First-principles data

Sc3Co2Sn4 [C2/m], Sn-119 Moessbauer spectrometry
functional: DFT-r2SCAN
average isomer shift relative to CaSnO3 or SnO2: 1.81 mm/s

Sn3PSe2 [I4/mmm], Sn-119 Moessbauer spectrometry
functional: r²SCAN+rVV10
average isomer shift relative to CaSnO3 or SnO2: 3.22 mm/s